DFT (PBEsol) run on Ga2STe2 (space group Imm2) finished: lowest optical phonon at the zone centre (negative if imaginary) = 59.86 cm⁻¹, mean linear thermal expansion coefficient at 300 K = 9.894 10⁻⁶/K, mean Grüneisen parameter at 300 K = 0.516, heat capacity at constant pressure at 300 K = 118.25 J/(mol K), entropy at 298.15 K = 194.80 J/(mol K)
r2SCAN meta-GGA run on BaTe (space group P63/mmc) finished: lowest optical phonon at the zone centre (negative if imaginary) = 64.85 cm⁻¹, mean linear thermal expansion coefficient at 300 K = 15.73 10⁻⁶/K, thermal expansion coefficient across the c axis at 300 K = 15.76 10⁻⁶/K, thermal expansion coefficient along the c axis at 300 K = 15.68 10⁻⁶/K, mean Grüneisen parameter at 300 K = 1.477, heat capacity at constant pressure at 300 K = 50.26 J/(mol K)